DFT results

Cs2BaBr4 (I-42d) | a thermal average over PBEsol's bands (fitted to HSE06's) | electrons' conductivity mass on HSE06's bands 0.354 mₑ
AlZn₂CuTe₄ (I4̄), carriers: electrons | a thermal average over PBEsol's bands (fitted to HSE06's, with spin-orbit coupling) | electrons' conductivity mass on HSE06's bands 0.155 mₑ
Al₄C₂SeS (I4̄) | a thermal average over PBEsol's bands (fitted to HSE06's) | electrons' conductivity mass on HSE06's bands 0.319 mₑ
AlGa₃P₄ (I4̄2m) | a thermal average over PBEsol's bands (fitted to HSE06's) | electrons' conductivity mass on HSE06's bands 0.400 mₑ
Cu2InAlS4 (I-4) | a thermal average over PBEsol's bands (fitted to HSE06's) | electrons' conductivity mass on HSE06's bands 0.236 mₑ